DFT results

Calculations on CsHI3Rb (Cmcm) with r2SCAN+rVV10 yield an electron occupation of the 5p subshell per cesium atom of 6.0, a band center ε_5p − E_VBM of occupied Cs states of -7.32 eV, an electron occupation of the 4p subshell per rubidium atom of 6.0, a band center ε_4p − E_VBM of occupied Rb states of -9.79 eV, an electron occupation of the 1s subshell per hydrogen atom of 0.7 and a band center ε_1s − E_VBM of occupied H states of -4.71 eV. Calculations on K2PmPuO6 (Fm-3m) with r²SCAN yield a magnitude of the Pu spin magnetic moment with spin-orbit coupling, excluding 4f moments of 1.09 Bohr magnetons. With LDA, we obtain for AuCuRu4Sc6 (I4/mmm) (+3% [100]/[001] shear strain) a D(E) averaged from about 0.4 eV below to about 0.4 eV above EF of 0.511 states/eV per atom. Calculations on Sc8SiC5 (I-4) with LDA (remark: doubtful: it includes the strain energy of another functional's geometry) yield a formation energy from the elements of -0.46 eV/atom. With r²SCAN, we obtain for AgAlGa3 (Pmma) a formation energy from the elements of 0.09 eV/atom. With r2SCAN+rVV10, we obtain for C18H10Br2N2O4 (P21/c) an unsigned quadrupole coupling constant (QCC) of Br of 590 MHz and a Br NQR frequency ν_NQR (highest line) of 296 MHz. With GGA-PBEsol, we obtain for SSb2SeTe2 (P-1) a K0 of 22 GPa. Calculations on La2In2Ge (Cmcm) with r²SCAN yield a formation energy from the elements of -0.75 eV/atom. Calculations on V(Se) in CdCu2SSe3Si (Cm) (under growth conditions most conducive to the defect, on the 2a site at (0.64, 0, 0.22)) with r2SCAN with HSE06 band edges yield a ΔEf(q = +2) with the Fermi energy at the VBM of 1.40 eV, a ΔEf(q = +1) with the Fermi energy at the VBM of 2.23 eV, a ΔEf(q = 0) with the Fermi energy at the VBM of 2.00 eV, a ΔEf(q = -1) with the Fermi energy at the VBM of 3.54 eV and a ΔEf(q = -2) with the Fermi energy at the VBM of 5.33 eV. Calculations on GaTi2Zn (P4/mmm) (+3.6% (001) biaxial strain, out-of-plane dimension fixed) with TM (remark: doubtful) yield a Fermi velocity averaged over the Fermi surface of 2.340 10⁵ m/s. With r²SCAN, we obtain for AuRh2Te4 (C2/m) a principal EFG component Vzz at the Rh site of 2.07 ×10²¹ V/m² and a ηQ(Rh) of 0.98. Calculations on C10H14FeN4O12 (P-1) (under an applied pressure of 8 GPa) with r2SCAN+rVV10 (remark: doubtful: two programs disagree under rVV10) yield a highest spin magnetic moment among all atomic sites of 3.631 Bohr magnetons.